1. Zn2Sn2AsP3 (C2), vacancy on the Sn sublattice (V_Sn), in the growth regime where the defect forms most readily: r2SCAN with HSE06 band edges (remark: further charges may be stable) formation energy ΔEf with the Fermi level at the center of the bandgap 1.85 eV
2. Li3Nb2N4 (R-3m): DFT-r2SCAN D_calc 4.97 g cm⁻³, ΔE vs. competing phases 80 meV/atom, E_coh 5.11 eV per atom, density of states at the Fermi level 0.38 per eV per atom